Simulation summary

BiC2O3 (space group C2/m)
functional: r2SCAN+rVV10
net spin moment: 0.00 μ_B/atom

YScInN3 (space group #107)
functional: DFT-PBEsol
calculated minimum direct energy gap: 0.574 eV

MnFeScO4 (space group P-4m2)
functional: DFT-r2SCAN
density ρ: 4.58 g/cc
energy relative to competing phases: 30 meV/atom
atomisation energy per atom: 5.85 eV atom⁻¹

CaCu2O3 (space group #59), double counting: following, kelvin: 600
functional: PBEsol+DMFT at 600 K, paramagnetic
largest long-time local moment (z component, paramagnetic DMFT): 0.8 Bohr magnetons
maximum DMFT instantaneous local moment √⟨m_z²⟩: 0.93 Bohr magnetons

CuSnO2 (space group #99), freestanding sheet, 1-layer
functional: DFT (LDA)
energy of cleavage: 0.24 J/m2

CsAlH4 (cesium alanate) (space group #141)
functional: time-dependent LDA
energy of the dominant peak in the electron energy-loss spectrum from time-dependent DFT: 17.4 eV

KMnO2 (space group #82), in the KCoO2 lattice
functional: DFT-PBE
calculated band gap E_g: 0.00 eV

tetragonal Mn2RhSn (space group #119)
functional: DFT-PBE
cell volume per atom: 15.2 Å^3/atom

AgMgF3 (space group #167)
functional: DFT-r2SCAN
net spin moment: 0.00 μ_B/atom

TaRhW2 (space group P4/mmm)
functional: DFT-PBEsol
bulk resistivity × MFP, basal plane: 6.296 10⁻¹⁶ Ω m²
product of resistivity and electron mean free path along the c direction: 6.873 10⁻¹⁶ Ω m²

Pr2SnS5 (space group #55)
functional: G0W0 from r2SCAN
remark: 4f levels left out
minimum direct gap from r²SCAN-based G₀W₀: 0.82 eV
G₀W₀/r²SCAN gap difference E_g(direct) − E_g(fundamental): 0.13 eV

half-Heusler LiMgBi
functional: HSEsol
calculated band gap E_g: 1.13 eV
experimental value: band gap 0.4 eV (antifluorite type)

KLaMg4P4 (space group #13)
functional: DFT-r2SCAN
density ρ: 2.86 g/cc
energy relative to competing phases: -6 meV/atom
atomisation energy per atom: 3.54 eV atom⁻¹

ScSbTe3, sheet, two layers, turned 180°, Te over a deeper Te
functional: r2SCAN+D3(BJ)
remark: doubtful
electron affinity: 3.45 eV

Ba3WB2O9 (space group #1)
functional: DFT-r2SCAN
modulus of rigidity (G): 23 GPa
Young's modulus E: 60 GPa

EuTe (europium telluride) (space group #216)
functional: r2SCAN+D3
enthalpy of formation: -1.57 eV atom⁻¹
experimental value: EuTe (rock-salt, Fm-3m): formation enthalpy -389.9 kJ/mol, or -2.021 eV/atom (298 K)